Simulation summary

| Crystal | Symmetry | Case | experiment | Functional | Remark | Result |
|---|---|---|---|---|---|---|
| NaBaBi | P-62m | - | - | r²SCAN+rVV10 and r²SCAN | - | maximum e<sub>33</sub> over all directions 0.11 C/m2; longitudinal d<sub>max</sub> 3.4 pC/N; maximum shear piezoelectric response d<sub>shear</sub> 6.8 pC/N; hydrostatic piezoelectric strain coefficient (magnitude) 0.0 pC/N; largest longitudinal piezoelectric voltage constant 22.9 mV m/N; highest electromechanical coupling constant K² (thickness mode) 0.2 % |
| ordered Mg<sub>0.5</sub>Cd<sub>0.5</sub>O | Pmmn, #59 | - | - | MACE-MPA-0 (machine-learned potential) | - | cell volume per atom 11.7 A^3/atom |
| Ga2Se3 | Cmc21 | (130) surface | - | r²SCAN+rVV10 | - | surface IP 5.84 eV |
| pyrochlore La<sub>2</sub>Zr<sub>2</sub>O<sub>7</sub>(110) deposited on cubic PbS(110) | - | - | - | r²SCAN+rVV10 | - | work of interfacial separation 0.46 J/m²; minimum atom–atom distance between film and substrate 2.33 Å; interfacial dipole -0.47 eV |
| Ta<sub>2</sub>Sb<sub>2</sub>S<sub>7</sub> | Imm2, #44 | - | - | hybrid DFT (HSE06) | - | calculated minimum direct energy gap 0.99 eV; calculated electronic band gap E<sub>g</sub> with SOC included 0.63 eV; calculated lowest direct bandgap including spin-orbit interaction 0.93 eV |
| BaScS<sub>2</sub>F | P4/mmm, #123 | - | - | r²SCAN + spin-orbit coupling | - | intrinsic σ/τ along the a axis at 900 K 0.00033 ×10¹⁸ per Ω m s; σ<sub>c</sub>/τ (undoped, 900 K) 3.2e-05 ×10¹⁸ per Ω m s |
| ZnHfN<sub>2</sub> | R-3m, #166 | - | - | DFT (r2SCAN) | - | E(VB) − E(VB−1) 0.00 eV |
| MnP-type PdSi | - | - | formation enthalpy = -54 kJ/mol, or -0.28 eV/atom | MACE-MPA-0 (machine-learned potential) | - | formation energy from the elements -0.55 eV per atom |
| CaY<sub>2</sub>Te<sub>4</sub> | Pnma, #62 | start: r²SCAN | - | G0W0@r²SCAN | - | smallest direct quasiparticle gap from G0W0 on top of r2SCAN 2.70 eV; offset of the smallest direct gap above the band gap in G0W0 starting from r2SCAN 0.00 eV |
| C<sub>4</sub>H<sub>8</sub>Cl<sub>4</sub>N<sub>3</sub>O<sub>2</sub>P<sub>3</sub> | Cc, #9 | - | - | r²SCAN+rVV10 | - | E<sub>hull</sub> 176 meV/atom; cohesive energy per atom 4.13 eV per atom; crystallographic density D<sub>x</sub> 1.91 g cm⁻³ |
| Pd<sub>5</sub>GaSe | P4/mmm, #123 | - | - | DFT (r2SCAN) | - | C<sub>11</sub> 182 GPa; C<sub>12</sub> 127 GPa; C<sub>13</sub> 131 GPa; C<sub>33</sub> 182 GPa; C<sub>44</sub> 59.0 GPa; C<sub>66</sub> 48.7 GPa |
| CaSi on a Si(001) substrate | - | - | - | r²SCAN with HSE06 band edges | - | electron barrier height 0.520 eV; hole barrier height 0.599 eV |
| TiTaCu2Si4 | P4mm | - | - | DFT (r2SCAN) | - | bulk modulus B<sub>0</sub> 162 GPa |
| C12H32Er2O22 | P-1 | - | - | r²SCAN+rVV10 | 4f levels left out | E<sub>hull</sub> 56 meV/atom; crystallographic density D<sub>x</sub> 2.49 g cm⁻³ |
| ordered Al<sub>0.5</sub>In<sub>0.5</sub>P<sub>0.75</sub>As<sub>0.25</sub> | P3m1, #156 | - | - | DFT (PBEsol) | - | cell volume per atom 23.4 A^3/atom |
| PmBr2Cl | Cmcm | - | - | r²SCAN+rVV10 | - | d<sub>NN</sub>(Pm–Cl) 2.74 Å; d<sub>NN</sub>(Pm–Br) 3.00 Å |
| Ba6AsP3 | R3 | - | - | r²SCAN and r²SCAN+rVV10 | signs depend on the cell's orientation | ionic Pockels coefficient r13 0.75 pm/V; ionic Pockels coefficient r33 0.28 pm/V; ionic Pockels coefficient r51 0.19 pm/V; ionic Pockels coefficient r22 0.05 pm/V; ionic Pockels coefficient r41 -0.06 pm/V; ionic Pockels coefficient r11 -0.07 pm/V |
| ScMn<sub>2</sub>Ga<sub>5</sub> | I4/mmm, #139 | (101)-oriented surface, outermost layer half a plane of Ga, subsurface Ga and Mn | - | DFT (r2SCAN) | - | surface energy per unit area 1.21 J/m² |
| Sc<sub>2</sub>SnO | Pnma, #62 | - | - | DFT (r2SCAN) | - | Sc 3d PDOS at E<sub>F</sub> (states/eV/Sc atom) 0.65; Sn 5s PDOS at E<sub>F</sub> (states/eV/Sn atom) 0.015; Sn 5p PDOS at E<sub>F</sub> (states/eV/Sn atom) 0.18; O 2p PDOS at E<sub>F</sub> (states/eV/O atom) 0.037 |
| Rh<sub>2</sub>Si | Pnma, #62 | - | - | DFT (r2SCAN) | - | d<sub>NN</sub>(Rh–Si) 2.39 Å |
| ilmenite-type ZnGeO<sub>3</sub> | R-3, #148 | at T = 300 K | - | DFT (r2SCAN) | - | lattice thermal conductivity (κ<sub>l</sub>) along [100] 11 W/m-K; κ<sub>L</sub>,b 11 W/m-K; lattice thermal conductivity along [001] 7.1 W/m-K |
| SrTa<sub>2</sub>Si<sub>2</sub>C | P4/mmm, #123 | - | - | DFT (PBEsol) | - | formation energy from the elements -0.47 eV per atom |
| NaTlO<sub>2</sub> | R3m, #160 | - | - | DFT (PBEsol) | doubtful | average ε<sub>∞</sub> 5.147; zero-frequency electronic refractive index (directional average) 2.269 |
| I-42d CdSiAs2(110) on I-42d CdGeAs2(110) | - | - | - | r²SCAN+rVV10 | not checked against measurements | barrier height for holes going from the film to the substrate -0.23 eV; barrier height for electrons going from the substrate to the film 0.76 eV |